(11-1)-oriented Cr(SO4)F surface in C2/c, No. 15, O-terminated, with S, O and 2 O beneath, from the bulk band edges by r2SCAN+U -> conduction band minimum below the vacuum level 6.71 eV
mercury selenide (HgSe) in Pnma, No. 62, isolated sheet, 1 monolayer by HLE16 -> conduction band minimum below the vacuum level 4.94 eV
(110)-oriented BaLaBS4 surface in P2_1/m, No. 11, B-terminated, with half a plane of S and S beneath, from the bulk band edges by r2SCAN -> conduction band minimum below the vacuum level 3.49 eV
(010)-oriented α-praseodymium metaborate surface, terminated by 2 B, with 2 O beneath, from the bulk band edges by HSE06 (remark: 4f levels left out) -> conduction band minimum below the vacuum level 1.01 eV
(100)-oriented CaZnO2 surface in Pna2_1, No. 33, CaO-terminated, with Zn beneath, from the bulk band edges by HSE06 -> conduction band minimum below the vacuum level 1.49 eV
(100)-oriented K3La(AsO4)2 surface in P2_1, No. 4, K-terminated, with O beneath, from the bulk band edges by r2SCAN -> conduction band minimum below the vacuum level 0.46 eV
Ca3Al3SbSi2O14 in P321, (10-10) surface, ending in O over Ca, from the bulk band edges by r2SCAN -> conduction band minimum below the vacuum level 3.12 eV
(20-1)-oriented Ag2In2Te3S surface in C2, No. 5, Ag-terminated, with S beneath, from the bulk band edges by r2SCAN+rVV10 -> conduction band minimum below the vacuum level 4.83 eV
(100)-oriented half-Heusler HfIrSb surface, terminated by half a plane of Ir, with HfSb beneath, from the bulk band edges by HSE06 -> conduction band minimum below the vacuum level 2.91 eV
HfPt2S6 in R-3, sheet, 1 layer by rVV10 -> conduction band minimum below the vacuum level 4.84 eV
(101)-oriented LaPS surface in Pnma, No. 62, La-terminated, with LaS beneath, from the bulk band edges by r2SCAN -> conduction band minimum below the vacuum level 3.12 eV
lithium borocarbide (LiBC) in P6_3/mmc, No. 194, (11-20) surface plane, d_slab = 8.2 Å by vdW-DF-cx -> conduction band minimum below the vacuum level 3.39 eV